Simulation summary

Formula	Symmetry	Case	Method	Result
PbMg2H6	P4/mmm, no. 123	-	PBE0	lowest optical phonon at the zone centre (negative if imaginary) -154.7 cm⁻¹
C5H5Br5	P21/c, no. 14	pressure: 2 GPa	rVV10	lowest optical phonon at the zone centre (negative if imaginary) 34.49 cm⁻¹
Ta4NiCo	I422, no. 97	uniaxial ε_[001] = +1.5%, ε⊥ = 0	SevenNet-l3i5 (machine-learned potential)	lowest optical phonon at the zone centre (negative if imaginary) 71.04 cm⁻¹
BaNi2Al2	C2/m, no. 12	-	MACE-MPA-0 (machine-learned potential)	lowest optical phonon at the zone centre (negative if imaginary) 55.52 cm⁻¹
KAsO3	R-3, no. 148	-	r²SCAN	lowest optical phonon at the zone centre (negative if imaginary) 143.8 cm⁻¹; mean lattice thermal conductivity at 300 K 7.235 W/(m K); lattice thermal conductivity across the c axis at 300 K 9.215 W/(m K); lattice thermal conductivity along the c axis at 300 K 3.274 W/(m K); mean lattice thermal conductivity at 300 K with a single isotope of each element 7.256 W/(m K)
TaO	R-3m, no. 166	at the lattice parameters of VO	r²SCAN	lowest optical phonon at the zone centre (negative if imaginary) 448.6 cm⁻¹
NbIrCo	P63/mmc, no. 194	pressure: 8 GPa	PBEsol	lowest optical phonon at the zone centre (negative if imaginary) 116.4 cm⁻¹
ScHfRhZn	P4mm	-	PET-OMAD-S (machine-learned potential)	lowest optical phonon at the zone centre (negative if imaginary) 111.8 cm⁻¹
Sn5GeSi4C2	Cm	-2% biaxial strain in the (001) plane	PET-MAD-S 1.6 (machine-learned potential)	lowest optical phonon at the zone centre (negative if imaginary) 62.57 cm⁻¹
BaZnOS	P63mc, no. 186	-	PBEsol+U	lowest optical phonon at the zone centre (negative if imaginary) 49.76 cm⁻¹; mean electronic relative permittivity 5.048; long-wavelength refractive index (mean over directions) 2.247; birefringence (extraordinary less ordinary index) -0.226
AgGaCl3Br	P1	-2% uniaxial strain along [100]	r²SCAN	lowest optical phonon at the zone centre (negative if imaginary) 25.72 cm⁻¹
AuTi2As3	P-4m2, no. 115	-	PET-OMat-S (machine-learned potential)	lowest optical phonon at the zone centre (negative if imaginary) 45.02 cm⁻¹
HfGeO4	Cmmm	+3% biaxial strain in the (001) plane, other dimensions held	PBEsol	lowest optical phonon at the zone centre (negative if imaginary) 137.9 cm⁻¹
hexagonal Fe3Sn	-	biaxial ε∥ = -1.2%, (0001) plane	r²SCAN	lowest optical phonon at the zone centre (negative if imaginary) 107.2 cm⁻¹
ZnNbF6	P312, no. 149	biaxial ε∥ = +2.4%, (0001) plane	LDA	lowest optical phonon at the zone centre (negative if imaginary) 111.0 cm⁻¹
RuNiCuAl3	P4mm, no. 99	-	HSE06	lowest optical phonon at the zone centre (negative if imaginary) 121.0 cm⁻¹
InPd	P63/mmc, no. 194	at the lattice parameters of InCu	r²SCAN	lowest optical phonon at the zone centre (negative if imaginary) 97.30 cm⁻¹
InP	P42/mnm, no. 136	-	HSE06	lowest optical phonon at the zone centre (negative if imaginary) 26.03 cm⁻¹
InGa2Al3As6	P3m1, no. 156	+4.5% (0001) biaxial strain, out-of-plane dimension fixed	PET-OMAD-S+D3(BJ) (machine-learned potential)	lowest optical phonon at the zone centre (negative if imaginary) 33.28 cm⁻¹
Sc2AlN3	Immm, no. 71	[001] axis strained uniaxially by -1%	r²SCAN	lowest optical phonon at the zone centre (negative if imaginary) -79.41 cm⁻¹
HgF2	P3m1, no. 156	-	r²SCAN+rVV10	lowest optical phonon at the zone centre (negative if imaginary) 35.59 cm⁻¹
Mg2Cd3S2Te3	Imm2, no. 44	-	PBEsol	lowest optical phonon at the zone centre (negative if imaginary) 30.51 cm⁻¹
ordered Rb2Se0.5Te0.5	R-3m, no. 166	-3.6% (11-20) biaxial strain, out-of-plane dimension fixed	PBEsol	lowest optical phonon at the zone centre (negative if imaginary) 32.35 cm⁻¹; mean electronic relative permittivity 3.529; long-wavelength refractive index (mean over directions) 1.879
Y2S3	C2/m, no. 12	-	HSE06	lowest optical phonon at the zone centre (negative if imaginary) 84.17 cm⁻¹